Cu2ZrTe2Se [C2/m, #12] | HSE06 + spin-orbit coupling | intrinsic Seebeck coefficient along the direction of highest electrical conductivity at room temperature 368 uV/K | intrinsic Seebeck coefficient along the direction of highest electrical conductivity at 600 K 140 uV/K | intrinsic Seebeck coefficient along the direction of highest electrical conductivity at 900 K 78 uV/K | thermoelectric power of the undoped crystal along its second-best conducting axis at room temperature 813 uV/K | thermoelectric power of the undoped crystal along its second-best conducting axis at 600 K 440 uV/K | thermoelectric power of the undoped crystal along its second-best conducting axis at 900 K 324 uV/K
Mg2SnGeN4 [Pmn21, #31], substitutional carbon on the nitrogen site, at (0.23, 0.82, 0.11) on the 4b Wyckoff position | r2SCAN with HSE06 band edges (remark: further charges may be stable) | no-phonon line energy for hole trapping by the defect in charge state -1 1.85 eV | relaxation energy for hole capture in charge state -1 0.51 eV | mean phonon energy Eph for capture of a hole by the -1 charge state 58 meV | lower bound on the Huang–Rhys factor S for hole capture in charge state -1 8.8 | classical barrier ΔEb for non-radiative hole capture in the -1 charge state 0.89 eV | emission peak energy for radiative hole capture in charge state -1 1.34 eV
monoclinic As2Se3 [P21/c, #14], (010) biaxial strain, ε = +1.5% | rVV10 (remark: without LO-TO splitting) | highest Γ-point phonon frequency 255 cm⁻¹
MgCdTe2 [Pm, #6] | r2SCAN+rVV10 | Pugh ratio (K/G) 2.41 | compressional wave velocity 2.77 km s⁻¹ | speed of sound (transverse waves) 1.43 km s⁻¹ | average sound velocity 1.61 km s⁻¹ | Debye temperature (ΘD) 147 K | glass limit of κ_lat 0.30 W/mK
La3Ni3Sn [P63/m, #176] | DFT (r2SCAN) | unscreened free-electron (Drude) plasma energy 2.83 eV | minimum unscreened plasma energy over polarizations 1.60 eV | lowest plasmon frequency 11.27 eV | −ε′/ε″ (633 nm) 0.09 | fraction of incident sunlight absorbed by an opaque specimen 42 % | daylight transmission at 10 nm thickness 21 %
zinc-blende GaN [F-43m] | DFT (r2SCAN) | theoretical VBM–CBM gap 2.2 eV [experiment: band gap 3.3 eV (zincblende, low temperature)]
Sr2(O2)F2 [C2/m], holes | HSE06 + spin-orbit coupling | 300 K Seebeck coefficient when doped to 1e+18 carriers per cubic centimeter 655 uV/K | 300 K Seebeck coefficient when doped to 1e+19 carriers per cubic centimeter 457 uV/K | 300 K Seebeck coefficient when doped to 1e+20 carriers per cubic centimeter 259 uV/K | 300 K Seebeck coefficient when doped to 1e+21 carriers per cubic centimeter 72 uV/K
FeAsP [P21/c, #14] | hybrid DFT (HSE06) | theoretical smallest direct gap 1.85 eV | theoretical Eg (with SOC) 1.38 eV